DFT results

## Y2Co2IrB6 (space group Cmmm)
DFT-r2SCAN results
Y-site Vzz: -5.93 ×10²¹ V/m²
asymmetry parameter of the electric field gradient at Y: 0.67
Co-site Vzz: -2.60 ×10²¹ V/m²
asymmetry parameter of the electric field gradient at Co: 0.54
absolute value of eQV_zz/h at the cobalt nucleus: 26.4 MHz
highest Co NQR frequency: 5.48 MHz

## ZrTaGa (space group P4/nmm)
DFT-r2SCAN results
Zr-site Vzz: -5.20 ×10²¹ V/m²
asymmetry parameter of the electric field gradient at Zr: 0.00
absolute value of eQV_zz/h at the zirconium nucleus: 22.1 MHz
highest Zr NQR frequency: 6.64 MHz
Ta-site Vzz: -8.84 ×10²¹ V/m²
asymmetry parameter of the electric field gradient at Ta: 0.00

## VPdCu (space group P4/nmm)
DFT-r2SCAN results
V-site Vzz: 2.13 ×10²¹ V/m²
asymmetry parameter of the electric field gradient at V: 0.00
absolute value of eQV_zz/h at the vanadium nucleus: 2.68 MHz
highest V NQR frequency: 0.574 MHz
Pd-site Vzz: -7.47 ×10²¹ V/m²
asymmetry parameter of the electric field gradient at Pd: 0.00

## LaIr2SnAs (space group P4/nmm)
DFT-r2SCAN results
La-site Vzz: -1.83 ×10²¹ V/m²
asymmetry parameter of the electric field gradient at La: 0.00
absolute value of eQV_zz/h at the lanthanum nucleus: 9.13 MHz
highest La NQR frequency: 1.96 MHz
Sn-site Vzz: -5.32 ×10²¹ V/m²
asymmetry parameter of the electric field gradient at Sn: 0.00

## CsNa2Gd2(BO3)(PO4)2 (space group Cmcm)
DFT-r2SCAN results
B-site Vzz: 2.59 ×10²¹ V/m²
asymmetry parameter of the electric field gradient at B: 0.05
absolute value of eQV_zz/h at the boron nucleus: 2.55 MHz
highest B NQR frequency: 1.27 MHz
P-site Vzz: 0.69 ×10²¹ V/m²
asymmetry parameter of the electric field gradient at P: 0.82

## La2Au12Si7 (space group P-3)
DFT-r2SCAN results
La-site Vzz: -2.41 ×10²¹ V/m²
asymmetry parameter of the electric field gradient at La: 0.00
absolute value of eQV_zz/h at the lanthanum nucleus: 12.0 MHz
highest La NQR frequency: 2.57 MHz

## Li6MnSe4 (space group P63mc)
DFT-r2SCAN results
Mn-site Vzz: 0.32 ×10²¹ V/m²
asymmetry parameter of the electric field gradient at Mn: 0.02
absolute value of eQV_zz/h at the manganese nucleus: 2.56 MHz
highest Mn NQR frequency: 0.769 MHz

## Pt12Ga3Ge (space group P4/mmm)
DFT-r2SCAN results
Ge-site Vzz: 0.39 ×10²¹ V/m²
asymmetry parameter of the electric field gradient at Ge: 0.00
absolute value of eQV_zz/h at the germanium nucleus: 1.84 MHz
highest Ge NQR frequency: 0.307 MHz

## NiSn (space group P6/mmm)
DFT-r2SCAN results
Ni-site Vzz: -3.41 ×10²¹ V/m²
asymmetry parameter of the electric field gradient at Ni: 0.42
absolute value of eQV_zz/h at the nickel nucleus: 13.3 MHz
highest Ni NQR frequency: 6.86 MHz

## Ba2Au3Al (space group Pmm2)
DFT-r2SCAN results
Al-site Vzz: 3.64 ×10²¹ V/m²
asymmetry parameter of the electric field gradient at Al: 0.10
absolute value of eQV_zz/h at the aluminum nucleus: 12.9 MHz
highest Al NQR frequency: 3.86 MHz

## KCa2ReN4 (space group Pmn21)
DFT-r2SCAN results
K-site Vzz: 1.36 ×10²¹ V/m²
asymmetry parameter of the electric field gradient at K: 0.86
absolute value of eQV_zz/h at the potassium nucleus: 1.99 MHz
highest K NQR frequency: 1.11 MHz
Ca-site Vzz: -3.30 ×10²¹ V/m²
asymmetry parameter of the electric field gradient at Ca: 0.41

## FeGeP6 (space group C2/m)
DFT-r2SCAN results
Fe-site Vzz: -2.01 ×10²¹ V/m²
asymmetry parameter of the electric field gradient at Fe: 0.91
Ge-site Vzz: 2.32 ×10²¹ V/m²
asymmetry parameter of the electric field gradient at Ge: 0.89
absolute value of eQV_zz/h at the germanium nucleus: 11.0 MHz
highest Ge NQR frequency: 1.70 MHz